r2SCAN+rVV10 predicts that NiZr2As2 [P6_3/mmc] has a density of 7.48 g/cm³, an energy relative to competing phases of -31 meV atom⁻¹, a cohesive energy per atom of 5.76 eV/atom and an electronic DOS g(EF) of 0.16 per eV per atom.
r2SCAN+U gives Ho13Cr5Sb6O42 [P1] a density of 7.91 g/cm³ and an energy relative to competing phases of -4 meV atom⁻¹.
r2SCAN+rVV10 gives GaNiCaBa [R3m] a density of 4.12 g/cm³.
r²SCAN gives Pd2Se [Pnma] a density of 9.70 g/cm³, an energy relative to competing phases of 103 meV atom⁻¹, a cohesive energy per atom of 3.75 eV/atom and an electronic DOS g(EF) of 0.56 per eV per atom.
r²SCAN gives RhZr3 [I-42m] (spin polarisation off) a density of 7.59 g/cm³, a cohesive energy per atom of 6.07 eV/atom and an electronic DOS g(EF) of 1.22 per eV per atom. Experimentally, RhZr3 (amorphous) has a density of 7.53 g/cm³ (melt-spun metallic glass, nominal composition).
r²SCAN gives SbB3O6 [C2] a density of 3.76 g/cm³, an energy relative to competing phases of -26 meV atom⁻¹ and a cohesive energy per atom of 6.10 eV/atom.
r²SCAN predicts that Al2TaB4 [R-3m] has a density of 6.63 g/cm³, a cohesive energy per atom of 5.96 eV/atom and an electronic DOS g(EF) of 0.185 per eV per atom.
r²SCAN predicts that UTl2O6 [P321] has a density of 9.39 g/cm³, an energy relative to competing phases of 75 meV atom⁻¹ and a cohesive energy per atom of 4.76 eV/atom.